First-principles data

| Crystal | Symmetry | Method | Remark | Result |
|---|---|---|---|---|
| TeSe2 | R-3m, No. 166 | HSE06+SOC | - | undoped electrical conductivity over relaxation time along the a axis at 300 K 0.017 ×10¹⁸ per Ω m s; undoped electrical conductivity over relaxation time along the a axis at 600 K 0.51 ×10¹⁸ per Ω m s; undoped electrical conductivity over relaxation time along the a axis at 900 K 1.9 ×10¹⁸ per Ω m s; ratio of c-axis electrical conductivity to relaxation time at 300 K without doping 0.014 ×10¹⁸ per Ω m s; ratio of c-axis electrical conductivity to relaxation time at 600 K without doping 0.30 ×10¹⁸ per Ω m s; ratio of c-axis electrical conductivity to relaxation time at 900 K without doping 0.92 ×10¹⁸ per Ω m s |
| In2SiTe6 | C2/c, No. 15 | HSE06+SOC | - | intrinsic conductivity normalised by the scattering time τ along the axis of highest σ at 600 K 0.00019 ×10¹⁸ per Ω m s; intrinsic conductivity normalised by the scattering time τ along the axis of highest σ at 900 K 0.015 ×10¹⁸ per Ω m s; undoped σ/τ along the second-best conducting axis at 600 K 5.5e-05 ×10¹⁸ per Ω m s; undoped σ/τ along the second-best conducting axis at 900 K 0.0043 ×10¹⁸ per Ω m s; undoped σ/τ along the least conducting axis at 600 K 5e-05 ×10¹⁸ per Ω m s; undoped σ/τ along the least conducting axis at 900 K 0.0039 ×10¹⁸ per Ω m s |
| Mg5Pd10Si16 | F-43m, No. 216 | HSE06+SOC | - | 300 K conductivity-to-relaxation-time ratio (undoped) 40 ×10¹⁸ per Ω m s; 600 K conductivity-to-relaxation-time ratio (undoped) 46 ×10¹⁸ per Ω m s; 900 K conductivity-to-relaxation-time ratio (undoped) 51 ×10¹⁸ per Ω m s |
| Ba5Hf4S13 | I4/mmm, No. 139 | HSE06+SOC | - | 900 K conductivity-to-relaxation-time ratio (undoped) 0.0027 ×10¹⁸ per Ω m s |
| BaSrMgAs2 | Cmc21 | r2SCAN+SOC | - | 600 K conductivity-to-relaxation-time ratio (undoped) 3e-05 ×10¹⁸ per Ω m s; 900 K conductivity-to-relaxation-time ratio (undoped) 0.0030 ×10¹⁸ per Ω m s |
| SrAlGeF | P4/nmm | r2SCAN+SOC | The undoped crystal's own electrons and holes change the coefficient by 10 μV/K or more up to 10²⁰ per cm³ at 300 K, up to 10²⁰ at 600 K and up to 10²¹ at 900 K, and the second set's often at heavier doping and lower temperature too. Those values hang on the overlap, and on giving electrons and holes the same relaxation time. r2SCAN can close a real gap. HSE06 gives these bands no gap | undoped electrical conductivity over relaxation time along the a axis at 300 K 23 ×10¹⁸ per Ω m s; undoped electrical conductivity over relaxation time along the a axis at 600 K 31 ×10¹⁸ per Ω m s; undoped electrical conductivity over relaxation time along the a axis at 900 K 40 ×10¹⁸ per Ω m s |
| BaCaTe2 | R-3m, No. 166 | r2SCAN+SOC | - | 900 K conductivity-to-relaxation-time ratio (undoped) 0.00046 ×10¹⁸ per Ω m s |
| hexagonal ZrO | - | r2SCAN+SOC | The undoped crystal's own electrons and holes change the coefficient by 10 μV/K or more up to 10²⁰ per cm³ at 300 K, up to 10²¹ at 600 K and up to 10²¹ at 900 K, and the second set's often at heavier doping and lower temperature too. Those values hang on the overlap, and on giving electrons and holes the same relaxation time. r2SCAN can close a real gap. HSE06 gives these bands no gap | undoped electrical conductivity over relaxation time along the a axis at 300 K 15 ×10¹⁸ per Ω m s; undoped electrical conductivity over relaxation time along the a axis at 600 K 16 ×10¹⁸ per Ω m s; undoped electrical conductivity over relaxation time along the a axis at 900 K 18 ×10¹⁸ per Ω m s; ratio of c-axis electrical conductivity to relaxation time at 300 K without doping 9.4 ×10¹⁸ per Ω m s; ratio of c-axis electrical conductivity to relaxation time at 600 K without doping 11 ×10¹⁸ per Ω m s; ratio of c-axis electrical conductivity to relaxation time at 900 K without doping 14 ×10¹⁸ per Ω m s |
| MgHgTe2 | Pmn2_1, No. 31 | HSE06+SOC | - | undoped electrical conductivity over relaxation time along the a axis at 600 K 6.5e-05 ×10¹⁸ per Ω m s; undoped electrical conductivity over relaxation time along the a axis at 900 K 0.0048 ×10¹⁸ per Ω m s; undoped conductivity σ along lattice vector b divided by scattering time τ at 600 K 4e-05 ×10¹⁸ per Ω m s; undoped conductivity σ along lattice vector b divided by scattering time τ at 900 K 0.0030 ×10¹⁸ per Ω m s; ratio of c-axis electrical conductivity to relaxation time at 600 K without doping 4.2e-05 ×10¹⁸ per Ω m s; ratio of c-axis electrical conductivity to relaxation time at 900 K without doping 0.0032 ×10¹⁸ per Ω m s |
| BaYAuTeSe2 | Cmcm, No. 63 | HSE06+SOC | - | 900 K conductivity-to-relaxation-time ratio (undoped) 0.0011 ×10¹⁸ per Ω m s |
| TaRuSb | F-43m, No. 216 | r2SCAN+SOC | The undoped crystal's own electrons and holes change the coefficient by 10 μV/K or more up to 10¹⁹ per cm³ at 900 K, and the second set's often at heavier doping and lower temperature too. Those values hang on the gap, and on giving electrons and holes the same relaxation time. HSE06 gives these bands a gap of 1.27 eV | 600 K conductivity-to-relaxation-time ratio (undoped) 0.0037 ×10¹⁸ per Ω m s; 900 K conductivity-to-relaxation-time ratio (undoped) 0.10 ×10¹⁸ per Ω m s |
| AgRhGeS4 | Imma | r2SCAN+SOC | The undoped crystal's own electrons and holes change the coefficient by 10 μV/K or more up to 10¹⁹ per cm³ at 900 K, and the second set's often at heavier doping and lower temperature too. Those values hang on the gap, and on giving electrons and holes the same relaxation time. r2SCAN usually makes a gap too narrow. HSE06 gives these bands a gap of 1.52 eV | 600 K conductivity-to-relaxation-time ratio (undoped) 0.00053 ×10¹⁸ per Ω m s; 900 K conductivity-to-relaxation-time ratio (undoped) 0.030 ×10¹⁸ per Ω m s |